Within PBEsol+DMFT, Ti2Ge [I4/mcm] (constrained to the Hf2Ge lattice) is found to have a γel of 5.679 mJ/(mol K²).
Within r2SCAN meta-GGA, Hf3Ru4Al [Pmmm] is found to have an E_hull of 9 meV atom⁻¹, an atomisation energy per atom of 6.82 eV/atom, a density of states at the Fermi level of 0.26 per eV per atom, a bare Sommerfeld coefficient of 4.96 mJ/(mol K²), a mass density of 12.55 g cm⁻³ and a DFT+SOC formation energy of -0.848 eV/atom.
HfRuTe [F-43m] was studied in r2SCAN meta-GGA, where its vibrational entropy S_vib at T = 50 K equals 8.7 J/(mol K), its vibrational entropy S_vib at T = 100 K equals 33.6 J/(mol K), its vibrational entropy S_vib at T = 200 K equals 75.0 J/(mol K), its vibrational entropy S_vib at T = 298 K equals 102.6 J/(mol K), its vibrational entropy S_vib at T = 600 K equals 153.6 J/(mol K) and its vibrational entropy S_vib at T = 1000 K equals 191.4 J/(mol K).
TaPdAg [I4mm] was studied in PBEsol+DMFT, where its γel equals 2.106 mJ/(mol K²).
Within r²SCAN+rVV10, amorphous Si0.62Mg0.17Ba0.11Al0.1O1.215N0.304 (remark: a learned potential made the glass) is found to have a S_vib at T = 300 K of 1.83 k_B per atom and a zero-point energy of 94.8 meV atom⁻¹.
Within r2SCAN meta-GGA, NiSn [P6/mmm] is found to have an E_hull of 38 meV atom⁻¹, an atomisation energy per atom of 4.13 eV/atom, a density of states at the Fermi level of 0.61 per eV per atom, a bare Sommerfeld coefficient of 2.90 mJ/(mol K²), a mass density of 8.64 g cm⁻³ and a DFT+SOC formation energy of -0.170 eV/atom. Experimentally, NiSn (phase not stated) has a formation enthalpy of -62.7 kJ/mol, or -0.325 eV/atom (298 K).
layered perovskite Sr2VO4 was studied in r²SCAN+U, where its vibrational entropy S_vib at T = 50 K equals 9.1 J/(mol K), its vibrational entropy S_vib at T = 100 K equals 39.9 J/(mol K), its vibrational entropy S_vib at T = 200 K equals 104.3 J/(mol K), its vibrational entropy S_vib at T = 298 K equals 157.5 J/(mol K), its vibrational entropy S_vib at T = 600 K equals 266.0 J/(mol K) and its vibrational entropy S_vib at T = 1000 K equals 352.1 J/(mol K).
Within r2SCAN meta-GGA, Ti4Ta2Ga3C3 [C2/c] is found to have an E_hull of 0.0 meV atom⁻¹, an atomisation energy per atom of 6.30 eV/atom, a density of states at the Fermi level of 0.35 per eV per atom, a bare Sommerfeld coefficient of 10.0 mJ/(mol K²), a mass density of 8.04 g cm⁻³ and a DFT+SOC formation energy of -0.798 eV/atom.
Within r2SCAN meta-GGA, Na2CaIrO4 [P2/m] is found to have an E_hull of 47 meV atom⁻¹, an atomisation energy per atom of 4.64 eV/atom, a density of states at the Fermi level of 0.21 per eV per atom, a bare Sommerfeld coefficient of 4.00 mJ/(mol K²), a mass density of 5.93 g cm⁻³ and a DFT+SOC formation energy of -1.818 eV/atom.
Cu2SiS4 [I-42m] (constrained to the Cu2SiSe4 lattice) was studied in PBEsol+DMFT, where its γel equals 22.512 mJ/(mol K²).
Na2Li2NbO4 [P2/c] was studied in r²SCAN+rVV10, harmonic, where its upper-to-lower edge frequency ratio of the lowest phonon band gap (r2SCAN, 1 if no gap) equals 1.05, its E_ZPE (r2SCAN) equals 60.7 meV atom⁻¹ and its entropy of lattice vibrations at 298 K at the r2SCAN level equals 180.9 J/(mol K).
Within PBEsol+DMFT, ordered Nb3Al0.5Ga0.5 [Pm-3] is found to have a γel of 17.284 mJ/(mol K²).
Sc3RhCo2 [I4/mmm] was studied in PBEsol+DMFT, where its γel equals 9.402 mJ/(mol K²).
La2Zr2O7 [Fd-3m] (element: La) was studied in r²SCAN, harmonic, where its upper-to-lower edge frequency ratio of the lowest phonon band gap (r2SCAN, 1 if no gap) equals 1.17, its E_ZPE (r2SCAN) equals 57.6 meV atom⁻¹, its entropy of lattice vibrations at 298 K at the r2SCAN level equals 246 J/(mol K), its r2SCAN La-projected mean phonon frequency ⟨ω⟩ equals 126 cm^-1, its La-sublattice mean force constant at the r2SCAN level equals 182 N/m and its one-dimensional root-mean-square displacement of lanthanum at 0 K from r2SCAN equals 0.0353 Å.
Pd4Zn [R-3m] was studied in r2SCAN meta-GGA, where its E_hull equals 77 meV atom⁻¹, its atomisation energy per atom equals 3.79 eV/atom, its density of states at the Fermi level equals 0.72 per eV per atom, its bare Sommerfeld coefficient equals 8.50 mJ/(mol K²) and its mass density equals 11.14 g cm⁻³.
Within r2SCAN meta-GGA, LaMg9Al2 [I41/amd] is found to have an E_hull of 61 meV atom⁻¹, an atomisation energy per atom of 2.28 eV/atom, a density of states at the Fermi level of 0.52 per eV per atom, a bare Sommerfeld coefficient of 14.8 mJ/(mol K²) and a mass density of 2.47 g cm⁻³.